First-principles data

KCu3Se2 (C2/m); HSE06 + spin-orbit coupling; σ/τ (undoped, best-conducting axis, 600 K): 0.00043 ×10¹⁸ per Ω m s; σ/τ (undoped, best-conducting axis, 900 K): 0.018 ×10¹⁸ per Ω m s; undoped conductivity-to-relaxation-time ratio in the second most conductive principal direction at 600 K: 0.00034 ×10¹⁸ per Ω m s; undoped conductivity-to-relaxation-time ratio in the second most conductive principal direction at 900 K: 0.016 ×10¹⁸ per Ω m s; intrinsic conductivity per relaxation time σ/τ at 600 K along the least conductive axis: 0.00023 ×10¹⁸ per Ω m s; intrinsic conductivity per relaxation time σ/τ at 900 K along the least conductive axis: 0.011 ×10¹⁸ per Ω m s